Simulation summary

compound & space group & case & experimental value & theory & remark & result \\
\hline
Sc2GeSe & Cmcm & - & - & GGA-PBEsol & - & average volume per atom 19 Å³/atom \\
SrAu$_{3}$Si & I4mm & - & - & r²SCAN & - & Sr-4d N(E$_{F}$) per eV per Sr atom 0.36; Au-5d N(E$_{F}$) per eV per Au atom 0.092; Si-3p N(E$_{F}$) per eV per Si atom 0.53 \\
amorphous Fe52Co34B14 & - & - & - & r²SCAN & a learned potential made the glass; this method failed its lab check & lattice thermal conductivity at 300 K 0.98 W m-1 K-1 \\
NiTe$_{6}$O$_{13}$ & R-3 & - & - & r²SCAN+U and HSE06 & - & frequency of the highest polar LO mode 788 cm⁻¹ \\
Ca2TeS & P63/mmc & - & - & r²SCAN+rVV10 & - & energy above the convex hull 62 meV/atom; cohesive energy per atom 4.65 eV atom⁻¹; volumetric mass density 3.66 g/cm3; E$_{form}$ (SOC) -2.139 eV atom⁻¹ \\
SnSi3C & Imm2 & (010) surface, 7.5 Å film & - & r²SCAN+SOC & - & calculated electronic band gap 0.0 eV \\
indium fluoride (InF$_{3}$) & R-3c & - & formation enthalpy -1189.9 kJ/mol (298 K) & r²SCAN & - & formation energy from the elements -2.8 eV atom⁻¹ \\
ordered AlAs$_{0.4}$Sb$_{0.6}$ & Imm2 & - & - & r²SCAN & - & wavenumber of the lowest-lying optical phonon at the Brillouin zone centre (negative if imaginary) 61.34 cm⁻¹; Tr(κ$_{L}$)/3 at 300 K 38.70 W m-1 K-1; mean phonon thermal conductivity κ$_{ph}$ at 300 K, excluding phonon-isotope scattering 39.70 W m-1 K-1 \\
bilayer LaOBr & - & - & - & r²SCAN+rVV10 & - & energy per unit area required to separate the layers 0.401 J m⁻²; in-plane interlayer spring constant per unit area (k$_{∥}$) 58.9 GPa/nm; spacing between the closest atomic planes of the two layers 2.13 Å \\
Ag2PbCl4 & C2/m & - & - & r²SCAN+rVV10 & - & energy above the convex hull 62 meV/atom; cohesive energy per atom 3.05 eV atom⁻¹; volumetric mass density 5.03 g/cm3; E$_{form}$ (SOC) -0.903 eV atom⁻¹ \\
hafnium molybdate (HfMo$_{2}$O$_{8}$) & P-3m1 & (0001)-oriented surface & - & r²SCAN+rVV10 & - & VBM depth below vacuum (semi-local functional) 9.18 eV; surface electron affinity E$_{ea}$ calculated with a semilocal XC functional 5.42 eV \\
lithium strontium phosphate (LiSrPO$_{4}$) & P6$_{1}$ & at 600 K & - & r²SCAN & - & κ$_{lat}$ (a axis) 1.1 W m-1 K-1; κ$_{L}$ along b 1.1 W m-1 K-1; c-axis lattice thermal conductivity 1.3 W m-1 K-1 \\